Simulation summary

cubic LaIn3 in Pm-3m, no. 221 was studied in DFT-PBE, where its lowest optical phonon at the zone centre (negative if imaginary) equals 71.56 cm⁻¹.